r2SCAN predicts that RuZn3 (I4/mmm) has a DOS(E_F) of 0.39 per eV per atom.